{"formula": "F1 Ga1 O1", "sg": "Cmmm, #65", "xc": "hybrid DFT (HSE06)", "computed Eg (direct) [eV]": 4.59, "ρ [g/cm^3]": 5.47, "E_hull (compound itself excluded from the hull) [meV per atom]": 63}
{"formula": "La6O8Se", "sg": "R-3", "xc": "hybrid DFT (HSE06)", "computed Eg (direct) [eV]": 4.69, "bandgap calculated with spin–orbit coupling (SOC) [eV]": 4.47}
{"formula": "Mo1 Se3 Y1", "sg": "C2/m, #12", "xc": "DFT (r2SCAN)", "computed Eg (direct) [eV]": 0.77}
{"formula": "Al1 Ga1 S2", "sg": "C2/c, #15", "xc": "DFT (r2SCAN)", "computed Eg (direct) [eV]": 2.19}
{"formula": "La2Bi4O9", "sg": "P-3c1", "xc": "hybrid DFT (HSE06)", "computed Eg (direct) [eV]": 3.36, "bandgap calculated with spin–orbit coupling (SOC) [eV]": 2.70, "computed min. direct gap (incl. SOC) [eV]": 2.85}
{"formula": "népouite (nickel silicate hydroxide)", "sg": "P31m, #157", "xc": "hybrid DFT (HSE06)", "computed Eg (direct) [eV]": 4.53}
{"formula": "Al1 As2 Cd1 Cs1", "sg": "Pnma, #62", "xc": "HSE06+D3", "computed Eg (direct) [eV]": 0.87, "ρ [g/cm^3]": 5.49, "E_hull (compound itself excluded from the hull) [meV per atom]": 47}
{"formula": "Sr4Nb2O9", "sg": "C2/c", "xc": "hybrid DFT (HSE06)", "computed Eg (direct) [eV]": 4.56, "bandgap calculated with spin–orbit coupling (SOC) [eV]": 4.53}